r2SCAN + spin-orbit coupling run on o-P2O5, electron transport finished: highest power factor normalised by the relaxation time at 300 K = 3.1 ×10¹⁰ W/(m K² s), highest power factor normalised by the relaxation time at 600 K = 8.6 ×10¹⁰ W/(m K² s), highest power factor normalised by the relaxation time at 900 K = 16 ×10¹⁰ W/(m K² s)
r2SCAN meta-GGA run on Ba3Rh2O9 (space group R-3c), at 300 K finished: 50% thermal conductivity accumulation frequency = 46 cm⁻¹, 90% thermal conductivity accumulation frequency = 158 cm⁻¹
r2SCAN meta-GGA run on Zr2PdAu (space group Pmc21, #26) (remark: metallic, and in good metals electrons carry most of the heat) finished: B/G = 3.90, longitudinal acoustic velocity = 4.34 km/s, shear sound velocity = 1.90 km/s, mean sound velocity v_m = 2.14 km/s, Θ_D = 236 K, κ_min = 0.62 W/(m·K)
r2SCAN meta-GGA run on ThMn2Si2 (space group I4/mmm, #139) finished: mean Bader charge on thorium atoms = 1.67 e, mean Bader charge on manganese atoms = 0.31 e, mean Bader charge on silicon atoms = -1.15 e
DFT (PBEsol) run on V2Co3Ni (space group Cmmm, #65) finished: volume per atom = 10.8 Å3/atom
r2SCAN meta-GGA run on Ca2InGa6 (space group P-3m1, #164) finished: ε_1 at 633 nm = -15, ε_2 at 633 nm = 28
r2SCAN+rVV10 with HSE06 band edges run on MgCdTe2 (space group R3m), Mg vacancy finished: free-to-bound emission linewidth at 300 K (electron capture in charge state -1) = 0.36 eV
r2SCAN meta-GGA run on Pd6In2B (space group Fm-3m, #225) finished: ε_2^inter(0.5 eV) = 35, ε_2^inter(0.75 eV) = 26, ε_2^inter(1 eV) = 57, ε_2^inter(1.25 eV) = 48, ε_2^inter(1.5 eV) = 35, ε_2^inter(2 eV) = 18